At the r2SCAN+rVV10 with HSE06 band edges level, the MgTe(10-10)/BaF2(111) interface shows a barrier height for holes going from MgTe to BaF2 of 4.11 eV and a barrier height for electrons going from BaF2 to MgTe of -1.61 eV.
At the r2SCAN+rVV10 with HSE06 band edges level, Fm-3m NaBr(100) on Imma Zn2SnO4(100) [spinel (110)], fit 3 shows a barrier height for holes going from NaBr to Zn2SnO4 of -0.146 eV and a barrier height for electrons going from Zn2SnO4 to NaBr of 2.38 eV.